Formula, Space group, Functional, Result
Sr3SSe2, #71, MACE-MPA-0+D3(BJ) (machine-learned potential), volume of the unit cell (Z = 2) 348.1 Å³; volume per atom 29.01 Å³
MnO2H, #8, r²SCAN, volume of the unit cell (Z = 2) 74.00 Å³